First-principles data

MgCdGaAl3O8 (R3m) / PBEsol / cell volume (hexagonal axes) 432.5 Å³ / number of formula units Z 3 / volume per atom 10.30 Å³
CdZnTe₂ (P4̄m2) / r2SCAN+rVV10 / cell volume 124.9 Å³ / number of atoms in the cell 4 / volume per atom 31.22 Å³
IrCu (R3̄m) / r²SCAN / cell volume (hexagonal axes, 6 atoms) 78.66 Å³ / volume per atom 13.11 Å³
TaW (Cmmm) / PBE / cell volume 68.08 Å³ / number of formula units Z 2 / volume per atom 17.02 Å³
Rb₄SnP₂ (R3̄m) / optB88-vdW / cell volume (hexagonal axes) 860.3 Å³ / number of formula units Z 3
Na3TeF (Pm-3m) / HSE12+SOC / cell volume (5 atoms) 102.4 Å³
Ba3InBi3 (Cmce) / r2SCAN+rVV10 / cell volume 2347 Å³ / number of formula units Z 8
glaserite-type K₃YV₂O₈ / r²SCAN / cell volume (14 atoms) 228.3 Å³ / volume per atom 16.31 Å³